Computed values

* Cs3Mo2Br9 [P63/mmc], at 300 K: r²SCAN+U+rVV10 phonon frequency below which 50% of the heat is carried 23 cm⁻¹, phonon frequency below which 90% of the heat is carried 59 cm⁻¹